Computed values

Within r2SCAN+U, the K₂FeP₂O₇ (001) surface [P4̄2₁m] (top layer 2 K, then 2 O) is found to have a surface energy of 0.44 J/m2.